Simulation summary

With r²SCAN, we obtain for triclinic CdZnGe<sub>2</sub>AsP<sub>3</sub> (space group P1, no. 1) a total magnetic moment of 0.00 μB per formula unit.
Calculations on orthorhombic YFe<sub>5</sub>Al (space group Pnma, no. 62) with r²SCAN yield a net moment per formula unit of 11.63 μB.